DFT results

We ran r2SCAN+U shifted to the HSE06 gap on VNb$_{6}$In$_{2}$Cl$_{18}$ (R-3) and found that its ordinary-ray index of refraction at a wavelength of 589 nm is 2.18 and its n (E ∥ c, λ = 589 nm) is 2.23.
We ran r2SCAN+rVV10 shifted to the HSE06 gap on C$_{18}$H$_{20}$Ag$_{2}$N$_{4}$O$_{6}$S$_{2}$ (P-1) and found that its refractive index for 589 nm light polarised at an angle of 28° to the b-axis is 1.63, its index of refraction at 45° to the a-axis for a wavelength of 589 nm is 1.89 and its n (λ = 589 nm, E at 44° to c) is 1.92.
We ran r2SCAN+rVV10 shifted to the HSE06 gap on PdSeS (P2$_{1}$2$_{1}$2$_{1}$) and found that its refractive index along the a axis at 589 nm is 5.12, its index of refraction along b at a wavelength of 589 nm is 4.79 and its n (E ∥ c, λ = 589 nm) is 3.50.
When AgCl4In (P-42c) is calculated with r2SCAN+rVV10 shifted to the HSE06 gap, the ordinary-ray index of refraction at a wavelength of 589 nm is 1.80 and the n (E ∥ c, λ = 589 nm) is 1.82.
When Sb$_{3}$SeBr$_{4}$Cl$_{3}$ (P3m1) is calculated with r2SCAN+rVV10 shifted to the HSE06 gap, the ordinary-ray index of refraction at a wavelength of 589 nm is 2.77 and the n (E ∥ c, λ = 589 nm) is 2.61.
When Na2Si3O7 (P21/c) is calculated with r2SCAN shifted to the HSE06 gap, the index of refraction at 42° to the a-axis for a wavelength of 589 nm is 1.50, the index of refraction along b at a wavelength of 589 nm is 1.51 and the n (λ = 589 nm, E at 11° to c) is 1.52.
When CuH$_{2}$C$_{10}$O$_{4}$F$_{12}$ (P-1) is calculated with r2SCAN+rVV10 shifted to the HSE06 gap, the refractive index for 589 nm light polarised at an angle of 43° to the b-axis is 1.43, the n (λ = 589 nm, E at 34° to c) is 1.68 and the index of refraction at 47° to the a-axis for a wavelength of 589 nm is 1.74.
We ran r2SCAN+rVV10 shifted to the HSE06 gap on Zr$_{3}$I$_{2}$Br$_{4}$ (P3m1) and found that its ordinary-ray index of refraction at a wavelength of 589 nm is 4.80 and its n (E ∥ c, λ = 589 nm) is 2.45.
We ran r2SCAN+rVV10 shifted to the HSE06 gap on PdLa$_{2}$Se$_{3}$ (Pnma) and found that its refractive index along the a axis at 589 nm is 3.80, its index of refraction along b at a wavelength of 589 nm is 3.82 and its n (E ∥ c, λ = 589 nm) is 3.97.
When AlZnAgF$_{6}$ (P-31c) is calculated with r2SCAN shifted to the HSE06 gap, the ordinary-ray index of refraction at a wavelength of 589 nm is 1.48 and the n (E ∥ c, λ = 589 nm) is 1.47.
When NpSrRbBr$_{6}$ (P-31c) is calculated with r2SCAN+rVV10 shifted to the HSE06 gap, the ordinary-ray index of refraction at a wavelength of 589 nm is 1.70 and the n (E ∥ c, λ = 589 nm) is 1.68.
When dehydroxylated pyrophyllite (Al2Si4O11) (P-1) is calculated with r2SCAN+rVV10 shifted to the HSE06 gap, the refractive index for 589 nm light polarised at an angle of 26° to the b-axis is 1.53, the n (λ = 589 nm, E at 9° to c) is 1.53 and the index of refraction at 56° to the a-axis for a wavelength of 589 nm is 1.54.
When HfInCuSe$_{3}$ (Cmcm) is calculated with r2SCAN shifted to the HSE06 gap, the refractive index along the a axis at 589 nm is 3.81, the index of refraction along b at a wavelength of 589 nm is 3.63 and the n (E ∥ c, λ = 589 nm) is 4.25.
When AgICl$_{2}$ (C2/m) is calculated with r2SCAN+rVV10 shifted to the HSE06 gap, the index of refraction along b at a wavelength of 589 nm is 1.98, the index of refraction at 28° to the a-axis for a wavelength of 589 nm is 2.05 and the n (λ = 589 nm, E at 30° to c) is 3.39.
We ran r2SCAN shifted to the HSE06 gap + spin-orbit coupling on Sr$_{2}$O$_{2}$H$_{2}$ICl (P3m1) and found that its ordinary-ray index of refraction at a wavelength of 589 nm is 1.78 and its n (E ∥ c, λ = 589 nm) is 1.80.
When MnGa$_{2}$O$_{4}$ (manganese gallate) (I-4) is calculated with r2SCAN+U shifted to the HSE06 gap, the ordinary-ray index of refraction at a wavelength of 589 nm is 1.82 and the n (E ∥ c, λ = 589 nm) is 1.81.
When NaSbI$_{4}$ (C2/m) is calculated with r2SCAN shifted to the HSE06 gap + spin-orbit coupling, the n (λ = 589 nm, E at 53° to c) is 2.91, the index of refraction at 24° to the a-axis for a wavelength of 589 nm is 3.01 and the index of refraction along b at a wavelength of 589 nm is 3.29.
We ran r2SCAN shifted to the HSE06 gap on MnCa$_{3}$N$_{3}$ (Cmcm) and found that its refractive index along the a axis at 589 nm is 3.07, its index of refraction along b at a wavelength of 589 nm is 2.77 and its n (E ∥ c, λ = 589 nm) is 3.29.
We ran r2SCAN shifted to the HSE06 gap on AlCa$_{2}$F$_{8}$ (C2/m) and found that its index of refraction at 10° to the a-axis for a wavelength of 589 nm is 2.18, its index of refraction along b at a wavelength of 589 nm is 1.52 and its refractive index (589 nm, nearly ⊥ ab plane) is 3.50.
When BiLi$_{2}$SbTe$_{4}$ (P2/m) is calculated with r2SCAN shifted to the HSE06 gap + spin-orbit coupling, the index of refraction along b at a wavelength of 589 nm is 5.30, the n (λ = 589 nm, E at 9° to c) is 5.42 and the refractive index n for 589 nm light polarised nearly normal to the b–c plane is 5.79.
When PuAgFrS$_{3}$ (Cmcm) is calculated with r2SCAN+rVV10 shifted to the HSE06 gap, the refractive index along the a axis at 589 nm is 3.03, the index of refraction along b at a wavelength of 589 nm is 2.36 and the n (E ∥ c, λ = 589 nm) is 3.99.
When PdSO3 (P21/m) is calculated with r2SCAN+rVV10 shifted to the HSE06 gap, the n (λ = 589 nm, E at 29° to c) is 1.97, the index of refraction at 23° to the a-axis for a wavelength of 589 nm is 2.29 and the index of refraction along b at a wavelength of 589 nm is 2.36.
When Cd$_{4}$SiSe$_{6}$ (Cc) is calculated with r2SCAN+rVV10 shifted to the HSE06 gap, the n (λ = 589 nm, E at 19° to c) is 2.81, the index of refraction along b at a wavelength of 589 nm is 2.82 and the index of refraction at 39° to the a-axis for a wavelength of 589 nm is 2.86.
We ran r2SCAN+rVV10 shifted to the HSE06 gap on CuP2Se (Pbca) and found that its refractive index along the a axis at 589 nm is 4.84, its index of refraction along b at a wavelength of 589 nm is 3.82 and its n (E ∥ c, λ = 589 nm) is 4.12.
We ran r2SCAN+rVV10 shifted to the HSE06 gap on TlLuMnSe3 (Cmcm) and found that its refractive index along the a axis at 589 nm is 2.98, its index of refraction along b at a wavelength of 589 nm is 2.85 and its n (E ∥ c, λ = 589 nm) is 3.01.
When ZnS2O6Cl2 (P-3) is calculated with r2SCAN+rVV10 shifted to the HSE06 gap, the ordinary-ray index of refraction at a wavelength of 589 nm is 1.58 and the n (E ∥ c, λ = 589 nm) is 1.71.
When Al$_{2}$YBa$_{3}$O$_{8}$ (P2/c) is calculated with r2SCAN shifted to the HSE06 gap, the index of refraction along b at a wavelength of 589 nm is 1.83, the index of refraction at 11° to the a-axis for a wavelength of 589 nm is 1.90 and the n (λ = 589 nm, E at 15° to c) is 2.33.
When C$_{7}$H$_{9}$N$_{3}$O$_{2}$ (P-1) is calculated with r2SCAN+rVV10 shifted to the HSE06 gap, the n (λ = 589 nm, E at 35° to c) is 1.48, the refractive index for 589 nm light polarised at an angle of 31° to the b-axis is 1.81 and the index of refraction at 43° to the a-axis for a wavelength of 589 nm is 2.36.
When Mg$_{3}$Fr$_{2}$F$_{8}$ (C2/m) is calculated with r2SCAN shifted to the HSE06 gap + spin-orbit coupling, the refractive index n for 589 nm light polarised nearly normal to the b–c plane is 1.46, the n (λ = 589 nm, E at 4° to c) is 1.48 and the index of refraction along b at a wavelength of 589 nm is 1.48.
When ZnCdO$_{2}$ (P-4m2) is calculated with r2SCAN shifted to the HSE06 gap, the ordinary-ray index of refraction at a wavelength of 589 nm is 2.19 and the n (E ∥ c, λ = 589 nm) is 2.34.
We ran r2SCAN+rVV10 shifted to the HSE06 gap on BaAlBrCl4 (C2/m) and found that its index of refraction along b at a wavelength of 589 nm is 1.62, its n (λ = 589 nm, E at 8° to c) is 1.67 and its refractive index n for 589 nm light polarised nearly normal to the b–c plane is 1.69.
When TaCo$_{2}$LaBa$_{2}$O$_{8}$ (P2/m) is calculated with r2SCAN+U shifted to the HSE06 gap, the index of refraction at 33° to the a-axis for a wavelength of 589 nm is 2.21, the index of refraction along b at a wavelength of 589 nm is 2.23 and the n (λ = 589 nm, E at 33° to c) is 2.24.